## Ru₁₁Si₅ (Pm-3m), in the unit cell of Fe₁₁Si₅
HISS results
remark: doubtful
calculated band gap: 0.61 eV

## Sc₄ZnS₂ (Cmcm)
DFT-r2SCAN results
electric field gradient V_zz at Zn: -1.92 ×10²¹ V/m²
electric field gradient asymmetry η at the zinc nucleus: 0.01
magnitude of C_Q(Zn): 5.66 MHz
position of the highest-frequency peak in the zinc NQR spectrum: 1.70 MHz
electric field gradient V_zz at S: -0.53 ×10²¹ V/m²
electric field gradient asymmetry η at the sulfur nucleus: 0.89

## stolzite (lead tungstate)
DFT-HSE06 results
lattice parameter along the a axis: 5.500 Å
c lattice constant: 12.116 Å
lab value: a = 5.462, c = 12.048 Å (PbWO4-I, scheelite type)

## KBaB5O9 (P21/c)
r²SCAN0 results
ΔH_f: -2.79 eV atom⁻¹

## HfPt₆Zn (P4/mmm)
DFT-r2SCAN results
electric field gradient asymmetry η at the hafnium nucleus: 0.00
electric field gradient V_zz at Zn: 0.60 ×10²¹ V/m²
electric field gradient asymmetry η at the zinc nucleus: 0.00

## FeGeOTe (Pbcm)
r²SCAN+rVV10 shifted to the HSE06 gap results
calculated absorption threshold measured from the band-gap energy: 0.06 eV
energy at which direct absorption first reaches 10 per micrometre: 1.24 eV
limiting efficiency of a 0.5-micrometre-thick solar cell based on the direct absorption spectrum: 26.1 %

## Na₃LiHf₂O₆ (C2/m)
DFT-r2SCAN results
CBM effective mass: 1.20 m_e

## gamma-germanium nitride (Fd-3m), N self-interstitial
r²SCAN with HSE06 band edges results
remark: further charges may be stable
(3+/2+) CTL above the VBM: 0.95 eV
(3+/2+) CTL below the CBM: 2.49 eV
(2+/+) CTL above the VBM: 1.06 eV
(2+/+) CTL below the CBM: 2.38 eV
(+/0) CTL above the VBM: 1.66 eV
(+/0) CTL below the CBM: 1.78 eV

## MgPd₂PtO₆ (Cmmm), negative charge carriers (e⁻)
r²SCAN + SOC results
remark: The undoped crystal's own electrons and holes change the coefficient by 10 μV/K or more up to 10²⁰ per cm³ at 300 K, up to 10²¹ at 600 K and up to 10²¹ at 900 K, and the second set's often at heavier doping and lower temperature too. Those values, of which some even have their sign reversed, hang on the gap, and on giving electrons and holes the same relaxation time. r2SCAN usually makes a gap too narrow. HSE06 gives these bands a gap of 0.32 eV
Seebeck coefficient at 900 K and a carrier concentration of 1e+18 cm⁻³: 82 uV/K
Seebeck coefficient at 900 K and a carrier concentration of 1e+19 cm⁻³: 81 uV/K
Seebeck coefficient at 900 K and a carrier concentration of 1e+20 cm⁻³: 73 uV/K
Seebeck coefficient at 900 K and a carrier concentration of 1e+21 cm⁻³: -34 uV/K

## Ti₃NiIr₂ZnAl₂ (Amm2)
DFT-r2SCAN results
ρλ along the worst axis: 46.1 ×10⁻¹⁶ Ω m²

## Ba₂AgAu₄Zn₃ (P-4m2)
DFT-r2SCAN results
ρλ along the worst axis: 23.0 ×10⁻¹⁶ Ω m²

## La6AsP2S3 (C2/m)
r²SCAN+rVV10 results
plasma frequency: 4.04 eV
√⟨v_F²⟩: 6.81 ×10⁵ m/s
interconnect figure of merit ρλ: 21.2 ×10⁻¹⁶ Ω m²
min. plasma freq.: 3.91 eV
Drude plasma energy (maximum over directions): 4.23 eV
resistivity × MFP along the best axis: 19.6 ×10⁻¹⁶ Ω m²

## NaCuI2Br6 (P-1)
r²SCAN+rVV10 results
number of electrons in occupied 3d states per Cu atom: 9.4
normalized first moment of the occupied Cu 3d projected density of states about the VBM: -2.88 eV
number of electrons in occupied 5p states per I atom: 4.8
normalized first moment of the occupied I 5p projected density of states about the VBM: -1.97 eV
number of electrons in occupied 4p states per Br atom: 5.3
normalized first moment of the occupied Br 4p projected density of states about the VBM: -2.16 eV

## KTa₀.₂₅Nb₀.₇₅O₃/KNb₀.₇₅Sb₀.₂₅O₃, (001) orientation, at the in-plane lattice constant of SrZr₀.₅Ti₀.₅O₃
a dielectric-dependent hybrid + SOC results
remark: this method failed a lab check: barrier for electrons
conduction band discontinuity ΔE_c (positive if higher in KNb₀.₇₅Sb₀.₂₅O₃): 0.011 eV

## C₁₄H₁₀F₃NO (P-1)
r²SCAN+rVV10 results
hole effective mass m_h* at 7° from [100]: 5.8 m_e
m_h* (8° from b): 36 m_e

## GeSiS3 (P21/c), electrons
r²SCAN + SOC results
Seebeck coefficient at 900 K and a carrier concentration of 1e+18 cm⁻³: -585 uV/K
Seebeck coefficient at 900 K and a carrier concentration of 1e+19 cm⁻³: -388 uV/K
Seebeck coefficient at 900 K and a carrier concentration of 1e+20 cm⁻³: -202 uV/K
Seebeck coefficient at 900 K and a carrier concentration of 1e+21 cm⁻³: -61 uV/K

## Ni₃Rh₃Se₈ (R-3m)
DFT-r2SCAN results
volume: 18.4 Å3/atom

## PtI₂ (platinum(II) iodide) (I4/mmm)
DFT-HSE06 results
calculated band gap: 0.00 eV

## RbScGeBr3Cl3 (P1)
DFT-r2SCAN results
lattice parameter along the a axis: 6.899 Å
unit-cell edge length b: 6.906 Å
c lattice constant: 7.366 Å
mass density: 2.996 g/cm³
average nearest-neighbor distance: 2.648 Å

## Ta₂Si(112)/Sb₂Te₃(0001) interface
r²SCAN+rVV10 results
remark: this method failed a lab check: work of separation
ideal work of separation (W_sep): 2.01 J/m2

## V₂Si₂O₇ (P-1)
r²SCAN+U and HSE06 results
low-frequency dielectric constant: 9.4

## Pd2PtGe2 (Cmc21)
DFT-r2SCAN results
volume: 16.0 Å3/atom

## Mg2NiPdAs2 (Ibam)
DFT-r2SCAN results
DOS(E_F): 0.38 per eV per atom

## KCu₃S₂ (C2/m)
rVV10 results
ΔH_f: -0.49 eV atom⁻¹